## monoclinic CaPbHgO2Cl2 (space group Cm, no. 8)
r2SCAN meta-GGA results
volume of the conventional unit cell (14 atoms): 292.0 Å³
volume per atom: 20.86 Å³

## trigonal YbGa2P2 (space group P-3m1, no. 164)
DFT (PBEsol) results
unit-cell volume (5 atoms): 94.04 Å³

## triclinic SrAg2SiS3Se (space group P1, no. 1)
r2SCAN0+SOC results
conventional cell volume: 181.6 Å³
number of atoms in the cell: 8

## cubic CaSn3F8 (space group Ia-3, no. 206)
r2SCAN+rVV10 results
cell volume V (Z = 8): 1686 Å³

## hexagonal CaAuAs (space group P63mc, no. 186)
AM05 results
unit-cell volume (6 atoms): 130.6 Å³
volume per atom: 21.77 Å³

## γ-TiCu (space group P4/nmm)
DFT-LDA results
volume of the conventional unit cell (4 atoms): 53.30 Å³
volume per atom: 13.33 Å³

## PbSb2O6-type CaSb2O6
r2SCAN+rVV10 results
cell volume (9 atoms): 118.8 Å³

## Mn6In2C3 (space group P42/m)
r2SCAN meta-GGA results
unit cell volume (22 atoms): 281.8 Å³